Q: What does SevenNet-0+D3(BJ) (machine-learned potential) give for Cd2SiS4 (I-42m)?
A: The cell volume is 334.2 Å³ and the number of formula units Z is 2.

Q: What does r2SCAN meta-GGA give for triclinic Lu2Zr3O9 (P-1)?
A: The cell volume is 344.1 Å³, the number of atoms in the cell is 28 and the volume per atom is 12.29 Å³.

Task: estimate the r2SCAN meta-GGA result for orthorhombic KNdZnTe3 (Cmcm).
Answer: cell volume (24 atoms) 840.7 Å³

Task: estimate the MS2 result for Ni3Ga (Pm-3m).
Answer: cell volume 44.08 Å³ and number of formula units Z 1

Task: estimate the r2SCAN+rVV10 result for Ga10SbP9 (Cm).
Answer: cell volume (40 atoms) 832.8 Å³

Q: What does r2SCAN meta-GGA give for monoclinic YHf2Zr3N6 (C2/m)?
A: The cell volume (24 atoms) is 294.0 Å³.

Q: What does DFT (PBE) give for tetragonal Pd5TlAs (P4/mmm)?
A: The cell volume is 118.6 Å³, the number of formula units Z is 1 and the volume per atom is 16.95 Å³.

Q: What does r2SCAN meta-GGA give for trigonal MnAg2P2 (P-3m1)?
A: The cell volume is 86.00 Å³ and the number of formula units Z is 1.

Q: What does r2SCAN+rVV10 give for KCd2AlS4 (I-42m)?
A: The cell volume is 380.8 Å³ and the number of formula units Z is 2.

Q: What does DFT-LDA give for BeCdSn2P4 (I-4)?
A: The cell volume (16 atoms) is 344.5 Å³.

Q: What does r2SCAN+rVV10 give for Ba2Cu2Te2S (C2/m)?
A: The cell volume is 380.7 Å³ and the number of atoms in the cell is 14.

Q: What does DFT (PBEsol) give for AlGaN2 (P-3m1)?
A: The cell volume is 106.2 Å³, the number of formula units Z is 3 and the volume per atom is 8.846 Å³.

Q: What does PET-OMat-S (machine-learned potential) give for Pb4Cd4S7Se (Cm)?
A: The cell volume is 971.1 Å³ and the number of formula units Z is 2.

Task: estimate the r2SCANh result for triclinic MoPO4 (P-1).
Answer: cell volume 132.6 Å³ and number of formula units Z 2

Q: What does r2SCAN meta-GGA give for trigonal Ca2PaSi6 (P-3m1)?
A: The cell volume (Z = 1) is 195.3 Å³ and the volume per atom is 21.70 Å³.

Task: estimate the r2SCAN meta-GGA result for rhombohedral Mg2Pd3In2 (R-3m).
Answer: cell volume (hexagonal axes, Z = 3) 388.5 Å³ and volume per atom 18.50 Å³

Q: What does r2SCAN+U give for Al7CrO10(OH)4 (P1)?
A: The cell volume is 200.5 Å³ and the number of atoms in the cell is 26.

Task: estimate the revPBE+D3 result for Yb2CdS4 (Fd-3m).
Answer: cell volume 1340 Å³ and number of atoms in the cell 56

Task: estimate the HSE06 hybrid DFT result for orthorhombic Hf3Co2Si3 (Cmcm).
Answer: cell volume 478.4 Å³ and number of formula units Z 4

Q: What does MACE-MPA-0 (machine-learned potential) give for trigonal BaSrVSnO6 (P3m1)?
A: The cell volume is 156.2 Å³ and the number of formula units Z is 1.

Q: What does r2SCAN meta-GGA give for orthorhombic Sr2Pt2Cd (Immm)?
A: The cell volume is 249.0 Å³ and the number of formula units Z is 2.

Q: What does rVV10 give for trigonal B2Sb4N3P3 (P3m1)?
A: The cell volume (Z = 1) is 218.1 Å³.

Task: estimate the r2SCAN meta-GGA result for tetragonal FrGa3 (I-4m2).
Answer: cell volume (Z = 6) 648.0 Å³

Task: estimate the DFT (PBEsol) result for Lu4InGaN6 (P2/m).
Answer: cell volume 148.6 Å³ and number of formula units Z 1

Q: What does MACE-MPA-0 (machine-learned potential) give for tetragonal WCo3PtFe3 (P-4m2)?
A: The cell volume (Z = 1) is 98.13 Å³.

Task: estimate the r2SCAN+rVV10 result for tetragonal lead bismuth niobate (I4/mmm).
Answer: cell volume (Z = 2) 374.4 Å³

Q: What does DFT (PBEsol) give for orthorhombic Nb4CN3 (Pmmm)?
A: The cell volume (Z = 1) is 85.02 Å³.

Q: What does DFT-LDA give for rhombohedral plumbous bromide (R-3m)?
A: The cell volume (hexagonal axes) is 293.1 Å³, the number of formula units Z is 3 and the volume per atom is 32.56 Å³.

Task: estimate the TPSSh result for cubic VTlF3 (Pm-3m).
Answer: cell volume 73.61 Å³ and number of atoms in the cell 5

Task: estimate the r2SCAN meta-GGA result for orthorhombic In3AlPSb3 (Amm2).
Answer: cell volume 499.7 Å³ and number of formula units Z 2

Task: estimate the PET-OMat-S (machine-learned potential) result for MnFeGa4O8 (F-43m) (remark: not the ground state).
Answer: cell volume (56 atoms) 627.1 Å³ and volume per atom 11.20 Å³

Task: estimate the r2SCAN+rVV10 result for triclinic C17H13F3N2O3S (P-1).
Answer: cell volume 833.0 Å³, number of formula units Z 2 and volume per atom 10.68 Å³